Calculated properties

SnPt2AgSr (I-4m2, tetragonal) | DFT-PBEsol | unit cell volume (Z = 2): 216.3 Å³
OsBa3N3 (P63/m, hexagonal) | DFT-r2SCAN | unit cell volume (14 atoms): 325.4 Å³ | volume per atom: 23.24 Å³
BiAgO2 (Pmc21, orthorhombic) | PBE+D3 | volume of the unit cell (Z = 2): 129.8 Å³
NiMoSi (F-43m, cubic) | DFT (LDA) | volume of the unit cell: 165.8 Å³ | number of atoms in the cell: 12
GeGa2Te4 (I-4, tetragonal) | DFT-PBEsol | volume of the unit cell: 451.4 Å³ | number of atoms in the cell: 14
Pd4Cu3Sb (P4/mmm) | r2SCAN+rVV10 | cell volume V: 113.4 Å³ | number of atoms in the cell: 8
Pb5SnS4Se2 (P-3m1) | r2SCAN+rVV10 | unit cell volume: 321.2 Å³ | number of atoms in the cell: 12
In3Ru (P42/mnm, tetragonal) | DFT-r2SCAN | unit cell volume (16 atoms): 359.8 Å³
MnLuGe2 (Cmmm, orthorhombic) | DFT-PBE | unit cell volume: 808.8 Å³ | number of formula units Z: 12
SnPb3 (P63/m, hexagonal) | r2SCAN+rVV10 | conventional cell volume: 236.3 Å³ | number of atoms in the cell: 8 | volume per atom: 29.54 Å³
In9Rh2 (P21/c, monoclinic) | DFT-r2SCAN | unit cell volume (Z = 2): 482.2 Å³ | volume per atom: 21.92 Å³
Sn2Rb2O3 (R-3m, rhombohedral) | DFT-PBEsol | unit-cell volume (hexagonal axes): 481.3 Å³ | number of formula units Z: 3
SnDySbO6 (P312, trigonal) | DFT-r2SCAN | cell volume (9 atoms): 117.7 Å³
MoCa2SrO6 (P-1, triclinic) | DFT-r2SCAN | unit cell volume (20 atoms): 290.0 Å³
WMnAg2O6 (P-31c, trigonal) | HSE06+D3 | volume of the unit cell (20 atoms): 245.8 Å³ | volume per atom: 12.29 Å³
calcium orthosilicate (P21/c, monoclinic) | DFT-r2SCAN | volume of the conventional unit cell: 376.9 Å³ | number of formula units Z: 4
Al2HgInZn2 (P4mm, tetragonal) | optPBE-vdW | volume of the conventional unit cell (6 atoms): 121.2 Å³ | volume per atom: 20.20 Å³
zircon-type terbium orthoarsenate | DFT-r2SCAN | unit cell volume (Z = 4): 317.5 Å³
VRb2I4Cl2 (C2/m, monoclinic) | r2SCAN+U+rVV10 | unit cell volume: 630.9 Å³ | number of formula units Z: 2 | volume per atom: 35.05 Å³
InScAlN3 (Imm2, orthorhombic) | DFT-PBEsol | cell volume (12 atoms): 129.3 Å³
SnSiO4 (P-3m1, trigonal) | DFT-PBE | unit-cell volume: 268.3 Å³ | number of atoms in the cell: 12
SnSi2C3 (P3m1, trigonal) | rVV10 | cell volume V: 78.96 Å³ | number of atoms in the cell: 6 | volume per atom: 13.16 Å³
Al6KCsO4N4 (I-42d, tetragonal) | r2SCAN+rVV10 | conventional cell volume: 785.3 Å³ | number of formula units Z: 4
Ga7AlAs7Bi (R3m, rhombohedral) | GFN1-xTB (tight binding) | cell volume (hexagonal axes, Z = 3): 1215 Å³ | volume per atom: 25.31 Å³